Calculated properties

Cs3NiO2 (P42/mnm) by mBEEF -> unit-cell volume (12 atoms) 351.9 Å³
CrHfAs2 (P-3m1) by LDA -> unit-cell volume 68.23 Å³, number of formula units Z 1
CdHg4S5 (I-4) by BEEF-vdW -> volume of the conventional unit cell (20 atoms) 552.3 Å³
CuAgCdSnS4 (I-4) by r²SCAN -> conventional cell volume 364.5 Å³, number of atoms in the cell 16
HfNiAgAl (F-43m) by LDA -> volume of the unit cell (16 atoms) 237.3 Å³, volume per atom 14.83 Å³
SrAgCuGe2 (F222) by HSE06 -> unit cell volume (Z = 4) 405.9 Å³
TiAlSi (P-62m) by PBEsol -> cell volume (Z = 3) 133.1 Å³, volume per atom 14.79 Å³
Li4As2O7 (C2/m) by PBE -> unit cell volume 350.0 Å³, number of formula units Z 2
Pd2Ge (Pnma) by r²SCAN -> unit cell volume (Z = 4) 182.0 Å³, volume per atom 15.17 Å³
Hf2S2SeTe (P3m1) by r2SCAN+rVV10 -> unit cell volume 150.5 Å³, number of formula units Z 1
zincblende MgS by PBEsol -> cell volume 180.3 Å³, number of formula units Z 4, volume per atom 22.54 Å³
AgCuIn2S4 (I-4) by PBEsol -> unit cell volume 355.8 Å³, number of formula units Z 2, volume per atom 22.24 Å³
CsHTe (P21/m) by r²SCAN -> cell volume 242.1 Å³, number of formula units Z 2
ScVW2B6 (Amm2) by r²SCAN -> unit cell volume (Z = 2) 187.4 Å³
3R-AgGaO2 by r2SCAN+U -> cell volume V (hexagonal axes, 12 atoms) 143.6 Å³, volume per atom 11.97 Å³
ScSn6Te8 (R-3) by r2SCAN+rVV10 -> unit cell volume (hexagonal axes) 1543 Å³, number of formula units Z 3, volume per atom 34.30 Å³
Ge4SSeTe2 (P4/mmm) by SevenNet-l3i5 (machine-learned potential) -> conventional cell volume 196.1 Å³, number of formula units Z 1
In7TiV8O32 (C2/m) by HSE06 -> cell volume V (96 atoms) 1293 Å³
FeRhIr2 (Pmm2) by r²SCAN -> cell volume V 54.68 Å³, number of formula units Z 1
Cs2K2CdP2 (R-3m) by r²SCAN -> volume of the unit cell (hexagonal axes) 863.7 Å³, number of formula units Z 3, volume per atom 41.13 Å³
SbGaAs2 (P-4m2) by PBE -> volume of the unit cell 116.0 Å³, number of atoms in the cell 4
GaAlAsSb (P3m1) by PET-MAD-S 1.6 (machine-learned potential) -> unit cell volume (4 atoms) 104.6 Å³
In5PAs4 (Imm2) by GFN1-xTB (tight binding) -> unit cell volume 555.2 Å³, number of formula units Z 2, volume per atom 27.76 Å³
B2 PtAl (Pm-3m) by BEEF-vdW -> volume of the unit cell 29.74 Å³, number of formula units Z 1
antiperovskite Sc3SnC by PET-OMAD-S (machine-learned potential) -> unit cell volume (5 atoms) 89.87 Å³
MoIr2Cu (P4/mmm) by r²SCAN -> unit-cell volume (Z = 1) 55.58 Å³
MgCdZn4Te6 (Cm) by HSE06 -> unit cell volume (24 atoms) 739.2 Å³, volume per atom 30.80 Å³
K2HgF6 (P-3m1) by r²SCAN -> conventional cell volume (Z = 1) 139.8 Å³
In2Au3Sb5 (R3m) by HSE06 -> volume of the conventional unit cell (hexagonal axes) 938.4 Å³, number of formula units Z 3
NaScBr3 (P-1) by r2SCAN+rVV10 -> unit-cell volume (20 atoms) 534.2 Å³
orthorhombic BiTaO4 by r2SCANh -> conventional cell volume (24 atoms) 330.7 Å³
Lu2NbVO8 (I-4m2) by PBEsol -> cell volume V (Z = 2) 317.7 Å³